Simulation summary

Formula, Space group, Theory, Result
LaBiO₃, "Pnma, #62", DFT-r2SCAN, "occupation n_6p per Bi atom 1.4; bismuth 6p band centre (filled states only, valence band top at zero) -3.47 eV; occupation n_2p per O atom 4.9; oxygen 2p band centre (filled states only, valence band top at zero) -2.33 eV"
HgMnGa₄Se₈, "C2, #5", r2SCAN+rVV10, "occupation n_5d per Hg atom 9.9; mercury 5d band centre (filled states only, valence band top at zero) -6.35 eV; occupation n_3d per Mn atom 5.3; manganese 3d band centre (filled states only, valence band top at zero) -2.55 eV; occupation n_4s per Ga atom 1.0; gallium 4s band centre (filled states only, valence band top at zero) -7.07 eV"
Mg₄Rh₂Ag₃, "P3̄m1, #164", DFT-r2SCAN, occupation n_4d per Rh atom 9.0; mean energy of the filled rhodium 4d states measured from the Fermi level -1.87 eV; occupation n_4d per Ag atom 9.9; mean energy of the filled silver 4d states measured from the Fermi level -5.28 eV
La6MnSb15, Imm2, r2SCAN+rVV10, occupation n_5s per Sb atom 1.6; mean energy of the filled antimony 5s states measured from the Fermi level -9.09 eV; occupation n_5p per Sb atom 3.4; mean energy of the filled antimony 5p states measured from the Fermi level -2.51 eV
TiVMo₂, "F4̄3m, #216", DFT-r2SCAN, occupation n_3d per Ti atom 2.9; mean energy of the filled titanium 3d states measured from the Fermi level -1.63 eV; occupation n_3d per V atom 3.8; mean energy of the filled vanadium 3d states measured from the Fermi level -1.56 eV; occupation n_4d per Mo atom 5.3; mean energy of the filled molybdenum 4d states measured from the Fermi level -2.25 eV
La₂CuAg₃, "Fmmm, #69", DFT-r2SCAN, occupation n_4d per Ag atom 9.8; mean energy of the filled silver 4d states measured from the Fermi level -5.21 eV
BaAgAmSe3, Cmcm, r2SCAN+rVV10, occupation n_4d per Ag atom 9.8; mean energy of the filled silver 4d states measured from the Fermi level -4.25 eV; occupation n_5p per Ba atom 6.0; mean energy of the filled barium 5p states measured from the Fermi level -13.13 eV; occupation n_6d per Am atom 2.1; occupation n_5f per Am atom 6.5
Pd2PtCu4, Immm, DFT-r2SCAN, occupation n_4d per Pd atom 9.4; mean energy of the filled palladium 4d states measured from the Fermi level -2.68 eV; occupation n_5d per Pt atom 9.2; mean energy of the filled platinum 5d states measured from the Fermi level -3.10 eV; occupation n_3d per Cu atom 9.8; mean energy of the filled copper 3d states measured from the Fermi level -2.35 eV
orthorhombic perovskite PrInO₃, -, DFT-r2SCAN, "occupation n_2p per O atom 4.9; oxygen 2p band centre (filled states only, valence band top at zero) -1.59 eV"
CaLaAuGe, "F4̄3m, #216", DFT-r2SCAN, occupation n_5d per La atom 2.3; mean energy of the filled lanthanum 5d states measured from the Fermi level -2.75 eV; occupation n_4f per La atom 0.2; mean energy of the filled lanthanum 4f states measured from the Fermi level -1.78 eV; occupation n_5d per Au atom 9.7; mean energy of the filled gold 5d states measured from the Fermi level -4.82 eV
PbMnIrO₆, "P3̄1c, #163", r2SCAN+U, "occupation n_5d per Ir atom 6.1; iridium 5d band centre (filled states only, valence band top at zero) -5.30 eV; occupation n_2p per O atom 4.8; oxygen 2p band centre (filled states only, valence band top at zero) -4.01 eV"
Y₃Au₂, "P4/mbm, #127", DFT-r2SCAN, occupation n_4d per Y atom 2.1; mean energy of the filled yttrium 4d states measured from the Fermi level -1.85 eV; occupation n_5d per Au atom 9.5; mean energy of the filled gold 5d states measured from the Fermi level -5.10 eV
GaCrTe₃, "Pnma, #62", r2SCAN+rVV10, "occupation n_4s per Ga atom 1.1; gallium 4s band centre (filled states only, valence band top at zero) -7.36 eV; occupation n_4p per Ga atom 1.9; occupation n_3d per Cr atom 4.8; chromium 3d band centre (filled states only, valence band top at zero) -2.28 eV; occupation n_5s per Te atom 1.7"
EuCuTeF, P4/nmm, DFT-r2SCAN, "occupation n_5s per Te atom 1.7; tellurium 5s band centre (filled states only, valence band top at zero) -12.64 eV; occupation n_5p per Te atom 4.7; tellurium 5p band centre (filled states only, valence band top at zero) -4.19 eV; occupation n_2p per F atom 5.5; fluorine 2p band centre (filled states only, valence band top at zero) -7.40 eV"
La2Zn4In3Ga, P-4m2, DFT-r2SCAN, occupation n_5d per La atom 2.4; mean energy of the filled lanthanum 5d states measured from the Fermi level -2.05 eV; occupation n_4f per La atom 0.1; mean energy of the filled lanthanum 4f states measured from the Fermi level -1.38 eV; occupation n_3d per Zn atom 9.9; mean energy of the filled zinc 3d states measured from the Fermi level -7.56 eV
Y₃MnInS₇, "P6₃, #173", DFT-r2SCAN, "occupation n_4d per Y atom 1.7; occupation n_3d per Mn atom 5.3; manganese 3d band centre (filled states only, valence band top at zero) -2.67 eV; occupation n_5s per In atom 0.9; indium 5s band centre (filled states only, valence band top at zero) -6.89 eV; occupation n_5p per In atom 1.6"